Simulation summary

| formula | symmetry | method | remark | result |
|---|---|---|---|---|
| Zn2Pd4Y3 | C2/m | DFT (r2SCAN) | - | unit cell volume 357.7 Å³; number of atoms in the cell 18 |
| SnPbSbCl | Amm2 | DFT (LDA) | - | unit cell volume (8 atoms) 230.2 Å³ |
| Re4V3B3 | P63mc | DFT (r2SCAN) | - | unit cell volume (Z = 2) 227.6 Å³ |
| Cr2F5 | C2/c | DFT-PBE | - | unit cell volume 382.2 Å³; number of formula units Z 4 |
| AgNiP | P4/nmm | DFT (r2SCAN) | - | unit cell volume (6 atoms) 85.94 Å³; volume per atom 14.32 Å³ |
| Zr2S | P63/mmc | DFT (LDA) | - | unit cell volume 115.4 Å³; number of atoms in the cell 6; volume per atom 19.24 Å³ |
| ordered Sn0.25Si0.75O2 | R3m | SevenNet-l3i5 (machine-learned potential) | - | unit cell volume (hexagonal axes) 711.7 Å³; number of atoms in the cell 36; volume per atom 19.77 Å³ |
| chalcopyrite InAgTe2 | - | r2SCAN+rVV10 | - | unit cell volume (Z = 4) 535.4 Å³ |
| Ti3Co2Cu3 | P-62m | hybrid DFT (HSE06) | - | unit cell volume (Z = 1) 106.3 Å³ |
| AlVNb13B30 | P-6m2 | DFT (r2SCAN) | - | unit cell volume 409.9 Å³; number of formula units Z 1; volume per atom 9.110 Å³ |
| Sn2AgNi | P21/m | DFT-PBEsol | - | unit cell volume 148.8 Å³; number of formula units Z 2 |
| GaScYN3 | P3m1 | DFT (r2SCAN) | - | unit cell volume 70.84 Å³; number of atoms in the cell 6 |
| ScCu6Al6 | Immm | DFT-PBE | - | unit cell volume (Z = 2) 371.6 Å³ |
| NiB | P63/mmc | DFT-PBE | - | unit cell volume 34.41 Å³; number of atoms in the cell 4 |
| Ni3Fe2Mn2 | Imm2 | MACE-MPA-0 (machine-learned potential) | - | unit cell volume 157.4 Å³; number of formula units Z 2 |
| Ag2Li4F11 | Amm2 | DFT (r2SCAN) | - | unit cell volume 409.0 Å³; number of atoms in the cell 34 |
| CuZr2 | I4/mmm | EAM (force field) | - | unit cell volume (Z = 2) 118.7 Å³; volume per atom 19.79 Å³ |
| Cu4Si2Se5S | Cm | hybrid DFT (HSE06) | - | unit cell volume 490.6 Å³; number of atoms in the cell 24; volume per atom 20.44 Å³ |
| chalcopyrite CuInS2 | I-42d | WC | - | unit cell volume (Z = 4) 333.6 Å³ |
| ordered SrAl0.25Ga0.75SiH | P3m1 | DFT (r2SCAN) | - | unit cell volume (16 atoms) 301.3 Å³ |
| YCu2As2 | P-3m1 | hybrid DFT (HSE06) | - | unit cell volume 93.77 Å³; number of formula units Z 1 |
| SiSe2 | P63/mmc | HSE06+D3(BJ) | doubtful: it relaxed to a cell whose proportions differ from the given one's by over 8% | unit cell volume (6 atoms) 118.2 Å³ |
| InAl3N3Sb | Cm | hybrid DFT (HSE06) | - | unit cell volume (Z = 2) 257.2 Å³ |
| Nb3Ti2N5 | C2/m | DFT-PBEsol | - | unit cell volume (Z = 2) 200.7 Å³; volume per atom 10.04 Å³ |